First-principles data

compound, symmetry, method, C_v(50 K) [J/(mol K)], C_v(100 K) [J/(mol K)], C_v(200 K) [J/(mol K)], C_v(298 K) [J/(mol K)], C_v(600 K) [J/(mol K)], C_v(1000 K) [J/(mol K)]
monoclinic AuAsO₄, "C2/c, #15", r2SCAN, 22.8, 49.2, 84.6, 106.8, 135.0, 144.0